When triclinic C9H9N5O (P-1, triclinic) is calculated with r²SCAN+rVV10 shifted to the HSE06 gap, the refractive index at 589 nm (at 28° from b) is 1.56, the refractive index at 589 nm (at 18° from a) is 2.03 and the refractive index at 589 nm (at 28° from c) is 2.70.

When triclinic La5In3S (P-1, triclinic) is calculated with r²SCAN, the resistivity times mean free path along worst axis is 48.0 ×10⁻¹⁶ Ω m² and the spin polarisation of current is 4 %.

When Sr2Rh5B4 (Cmmm) is calculated with PBEsol, the magnetic moment is 0.0 μB per atom.

We ran r²SCAN on a (1 1 -1)-oriented surface of monoclinic KBiO2 (C2/c, monoclinic) and found that its surface energy is 0.3 J/m².